According to r2SCAN, BaSr2Ag9 [R-3m] has an interband part of Im ε(ω) at a photon energy of 0.5 eV of 103, an interband part of Im ε(ω) at a photon energy of 0.75 eV of 70, an interband part of Im ε(ω) at a photon energy of 1 eV of 37, an interband part of Im ε(ω) at a photon energy of 1.25 eV of 24, an interband part of Im ε(ω) at a photon energy of 1.5 eV of 14 and an interband part of Im ε(ω) at a photon energy of 2 eV of 7.1.
According to r2SCAN+rVV10, SnSbSe3 [P21/m] has an interband part of Im ε(ω) at a photon energy of 0.5 eV of 15, an interband part of Im ε(ω) at a photon energy of 0.75 eV of 13, an interband part of Im ε(ω) at a photon energy of 1 eV of 8.5, an interband part of Im ε(ω) at a photon energy of 1.25 eV of 4.0, an interband part of Im ε(ω) at a photon energy of 1.5 eV of 4.5 and an interband part of Im ε(ω) at a photon energy of 2 eV of 20.
At the r2SCAN level, ScTiFe4 [F-43m] shows an interband part of Im ε(ω) at a photon energy of 0.5 eV of 27, an interband part of Im ε(ω) at a photon energy of 0.75 eV of 46, an interband part of Im ε(ω) at a photon energy of 1 eV of 52, an interband part of Im ε(ω) at a photon energy of 1.25 eV of 33, an interband part of Im ε(ω) at a photon energy of 1.5 eV of 35 and an interband part of Im ε(ω) at a photon energy of 2 eV of 30.
At the r2SCAN+rVV10 level, Nb1 Se8 Ti3 [No. 166] shows an interband part of Im ε(ω) at a photon energy of 3 eV of 6.3 and an interband part of Im ε(ω) at a photon energy of 5 eV of 10.